First-principles data

| Formula | Symmetry | Method | Remark | Net magnetic moment [μB per formula unit] |
|---|---|---|---|---|
| orthorhombic lanthanum indium oxide | - | r2SCAN+rVV10 | - | 0.00 |
| spinel cadmium orthosilicate | - | HSE | - | 0.00 |
| Gd8Ta7ReO32 | C2, #5 | r²SCAN | the magnetic order is undecided | 2.00 |
| MnAs2O6 | P-31m, #162 | N12 | other calculations of this phase find no net moment | 5.00 |